* Nb-Ru-Pt compound Nb₂Ru₃Pt₃ [#47]: r²SCAN volumetric mass density 14.93 g/cm3, energy relative to competing phases -25 meV atom⁻¹, cohesive energy E_c 6.64 eV/atom, electronic DOS g(E_F) 0.44 per eV per atom
* Li-Ca-Ga compound Li₄CaGa₂ [#136]: r²SCAN volumetric mass density 2.50 g/cm3, energy relative to competing phases 77 meV atom⁻¹, cohesive energy E_c 2.23 eV/atom, electronic DOS g(E_F) 0.46 per eV per atom